Calculations on intermetallic Ti₂Pd₃Cu₃ [R32, #155] with DFT-r2SCAN yield a volume-normalized absorption cross section of a small nanosphere in water (400–700 nm) of 10 μm²/μm³ and a volume-normalized absorption cross section of a small nanosphere in water (700–1350 nm) of 2.6 μm²/μm³.
With DFT-r2SCAN, we obtain for KH₃Cl₄ [R3̄c, #167] a K 3p electron count per atom (filled states) of 6.0, an occupied K 3p band centre relative to the VBM of -11.09 eV, a H 1s electron count per atom (filled states) of 0.5, an occupied H 1s band centre relative to the VBM of -4.53 eV, a Cl 3p electron count per atom (filled states) of 5.5 and an occupied Cl 3p band centre relative to the VBM of -1.12 eV.
Calculations on MgF₂(110) grown on AlN(101̄0) with r²SCAN+rVV10 with HSE06 band edges yield a valence band offset Ev(MgF₂) − Ev(AlN) of -4.07 eV and a conduction band offset Ec(MgF₂) − Ec(AlN) of -0.08 eV.
Calculations on intermetallic V₂MoAl [P4/mmm, #123] with DFT-r2SCAN yield a ħω_p of 3.54 eV, an rms band velocity at the Fermi level of 3.11 ×10⁵ m/s, a ρ·λ of 14.0 ×10⁻¹⁶ Ω m², a smallest intraband plasma frequency of 3.20 eV, a largest principal plasma frequency of 4.13 eV and a ρ × λ (best axis) of 11.4 ×10⁻¹⁶ Ω m².
Calculations on barium technetium bromide (BaTcBr₆) [C2/m, #12] with r²SCAN+rVV10 yield an effective mass mn* for electrons 8° away from [101] of 4.5 m₀, an electron effective mass along the b axis of 5.9 m₀ and an effective mass mn* for electrons 6° away from [101̄] of 6.4 m₀.
Calculations on C₁₈H₂₄FeN₁₄O₆ [R3̄, #148] with r²SCAN+rVV10 yield an atomic volume of 9 Å³/atom.
With DFT-r2SCAN, we obtain for a stack with a mixed oxide of strontium (75%) and tellurium (25%) between amorphous SiO₂ and amorphous HfO₂ (remark: a learned potential made the glass) a Vt shift of -1.18 V, a thickness added by the inserted layer of 2.79 Å and an energy per cation relative to the crystalline oxide of -0.964 eV.
Calculations on the interface between Mg₂La and AlGaN₂(0001) with r²SCAN with HSE06 band edges (remark: this method failed its lab check) yield a barrier height ΦBn of 0.31 eV and a barrier height ΦBp of 3.87 eV.